First-principles data

compound; space group; functional; bulk modulus [GPa]
Ti₂YLaO₆; Pmc2₁; r2SCAN+U; 178
OsCa₃LiO₆; R-3c; r2SCAN; 112
Ti4FeNi; Cmmm; PET-OMat-S (machine-learned potential); 139
MnNiCuO₄; P4₁22; r2SCAN+U; 183
In₃Se₂S₂; C2/m; r2SCAN; 49
BiSb₃S₂Se₄; Pm; r2SCAN+D3(BJ); 25
LiLuBaTe₃; P2₁/m; PET-MAD-S 1.6+D3(BJ) (machine-learned potential); 36
SrScSi4N7; P63mc; r2SCAN; 197
NiTaAs₂; P6₃/mmc; r2SCAN; 163
Ag₂Ba₂Te₃; C2/m; r2SCAN+rVV10; 38
Pd₃RhMg₄; R-3m; r2SCAN; 111
ZnGeS₃; Cm; r2SCAN+D4; 38